DFT results

β-Al₀.₂₅In₀.₂₅Ga₁.₅O₃/β-Al₀.₇₅In₀.₅Ga₀.₇₅O₃ heterojunction, coherently strained to (2̄01)-oriented β-Ga₂O₃ by a dielectric-dependent hybrid + spin-orbit coupling => conduction band lineup (β-Al₀.₇₅In₀.₅Ga₀.₇₅O₃ measured from β-Al₀.₂₅In₀.₂₅Ga₁.₅O₃) 0.0816 eV, theoretical E_g(β-Al₀.₂₅In₀.₂₅Ga₁.₅O₃) 5.05 eV, theoretical E_g(β-Al₀.₇₅In₀.₅Ga₀.₇₅O₃) 4.97 eV
Mg0.1875Zn0.8125O/ZnO on Cd0.0625Zn0.9375O(0001) by HSE06 + spin-orbit coupling => conduction band lineup (ZnO measured from Mg₀.₁₈₇₅Zn₀.₈₁₂₅O) -0.265 eV, theoretical E_g(Mg₀.₁₈₇₅Zn₀.₈₁₂₅O) 2.865 eV, theoretical E_g(ZnO) 2.476 eV
Zn0.625Cd0.375S/ZnSe on Zn0.625Cd0.375S(110) by HSE06 + spin-orbit coupling => conduction band lineup (ZnSe measured from Zn₀.₆₂₅Cd₀.₃₇₅S) 0.323 eV, valence band lineup (Zn₀.₆₂₅Cd₀.₃₇₅S measured from ZnSe) -0.724 eV, theoretical E_g(Zn₀.₆₂₅Cd₀.₃₇₅S) 2.735 eV, theoretical E_g(ZnSe) 2.334 eV
InAs/Ga₀.₂₅Al₀.₇₅Sb heterojunction, coherently strained to (001)-oriented InAs by HSE06 + spin-orbit coupling => conduction band lineup (Ga0.25Al0.75Sb measured from InAs) 1.351 eV, valence band lineup (InAs measured from Ga0.25Al0.75Sb) -0.337 eV, theoretical E_g(InAs) 0.300 eV, theoretical E_g(Ga0.25Al0.75Sb) 1.313 eV
SrGeO₃/SrTi₀.₂₅Sn₀.₇₅O₃ heterojunction, coherently strained to (001)-oriented SrTiO₃ by a dielectric-dependent hybrid + spin-orbit coupling (remark: this method failed a lab check: barrier for electrons) => conduction band lineup (SrTi0.25Sn0.75O3 measured from SrGeO3) 2.695 eV
Al0.375Ga0.625As0.6875Sb0.3125/GaAs0.4375Sb0.5625 on InP(001) by HSE06 + spin-orbit coupling => conduction band lineup (GaAs₀.₄₃₇₅Sb₀.₅₆₂₅ measured from Al₀.₃₇₅Ga₀.₆₂₅As₀.₆₈₇₅Sb₀.₃₁₂₅) -0.182 eV, valence band lineup (Al₀.₃₇₅Ga₀.₆₂₅As₀.₆₈₇₅Sb₀.₃₁₂₅ measured from GaAs₀.₄₃₇₅Sb₀.₅₆₂₅) -0.293 eV, theoretical E_g(Al₀.₃₇₅Ga₀.₆₂₅As₀.₆₈₇₅Sb₀.₃₁₂₅) 1.167 eV, theoretical E_g(GaAs₀.₄₃₇₅Sb₀.₅₆₂₅) 0.693 eV
In0.5625Ga0.4375As/GaAs0.6875Sb0.3125 on InP(001) by HSE06 + spin-orbit coupling => conduction band lineup (GaAs₀.₆₈₇₅Sb₀.₃₁₂₅ measured from In₀.₅₆₂₅Ga₀.₄₃₇₅As) 0.339 eV, valence band lineup (In₀.₅₆₂₅Ga₀.₄₃₇₅As measured from GaAs₀.₆₈₇₅Sb₀.₃₁₂₅) -0.312 eV, theoretical E_g(In₀.₅₆₂₅Ga₀.₄₃₇₅As) 0.601 eV, theoretical E_g(GaAs₀.₆₈₇₅Sb₀.₃₁₂₅) 0.628 eV
Al₀.₅In₀.₅As/Al₀.₃₁₂₅In₀.₆₈₇₅As heterojunction, coherently strained to (110)-oriented InP by HSE06 + spin-orbit coupling => conduction band lineup (Al0.3125In0.6875As measured from Al0.5In0.5As) -0.216 eV, valence band lineup (Al0.5In0.5As measured from Al0.3125In0.6875As) -0.180 eV, theoretical E_g(Al0.5In0.5As) 1.42 eV, theoretical E_g(Al0.3125In0.6875As) 1.02 eV
Ga₀.₃₁₂₅Al₀.₆₈₇₅N/Al₀.₈₇₅In₀.₁₂₅N heterojunction, coherently strained to (101̄0)-oriented AlN by HSE06 + spin-orbit coupling => conduction band lineup (Al0.875In0.125N measured from Ga0.3125Al0.6875N) -0.303 eV, theoretical E_g(Ga0.3125Al0.6875N) 4.865 eV, theoretical E_g(Al0.875In0.125N) 4.607 eV
InP/InP₀.₀₆₂₅As₀.₉₃₇₅ heterojunction, coherently strained to (110)-oriented InP by HSE06 + spin-orbit coupling => conduction band lineup (InP0.0625As0.9375 measured from InP) -0.362 eV, valence band lineup (InP measured from InP0.0625As0.9375) -0.596 eV, theoretical E_g(InP) 1.384 eV, theoretical E_g(InP0.0625As0.9375) 0.426 eV
β-Ga₂O₃/β-AlGaO₃ heterojunction, coherently strained to (2̄01)-oriented β-Al₀.₅Ga₁.₅O₃ by a dielectric-dependent hybrid + spin-orbit coupling => conduction band lineup (β-AlGaO₃ measured from β-Ga₂O₃) 0.866 eV, theoretical E_g(β-Ga₂O₃) 5.16 eV, theoretical E_g(β-AlGaO₃) 6.23 eV
PbZr0.75Ti0.25O3/PbSnO3 on PbSnO3(001) by a dielectric-dependent hybrid + spin-orbit coupling (remark: this method failed a lab check: barrier for electrons) => conduction band lineup (PbSnO₃ measured from PbZr₀.₇₅Ti₀.₂₅O₃) -0.499 eV